1. NpSeO₅ [P2₁/m]: r²SCAN+D3(BJ) volume of the conventional unit cell (14 atoms) 207.2 Å³
2. argutite (germanium dioxide): GGA-PBEsol volume of the conventional unit cell (Z = 2) 56.55 Å³
3. ilmenite-type LiNbO3 [R-3]: r2SCAN meta-GGA conventional cell volume (hexagonal axes) 334.2 Å³, number of formula units Z 6
4. Rh₂Te₆O₁₅ [R-3]: HSE06+D3 unit cell volume (hexagonal axes) 1863 Å³, number of atoms in the cell 138
5. NaAlP2Se4S2 [P1]: r²SCAN+D3(BJ) unit cell volume 230.8 Å³, number of formula units Z 1, volume per atom 23.08 Å³
6. Sc₃RuPt₂ [P4/mmm]: r2SCAN meta-GGA unit-cell volume (6 atoms) 102.8 Å³
7. LaTiSbS₆ [P-1]: r²SCAN+rVV10 cell volume V 426.1 Å³, number of formula units Z 2, volume per atom 23.67 Å³
8. Au2SrSnCl6 [R-3]: r2SCAN meta-GGA unit cell volume (hexagonal axes) 872.8 Å³, number of formula units Z 3